Calculated properties

Crystal; Space group; Theory; Result
KNaCuBr4; P-1; HSE06; "size of the largest magnetic moment inside any copper atomic sphere 0.56 Bohr magnetons; size of the largest magnetic moment inside any bromine atomic sphere 0.11 Bohr magnetons"
YPd3B; P4mm; r2SCAN; Fermi-level density of states 0.20 per eV per atom
La2Ni3RhSb4; P-4m2; r2SCAN; Fermi-level density of states 0.50 per eV per atom
AgPSe2; P212121; r²SCAN+rVV10; formation energy -0.03 eV per atom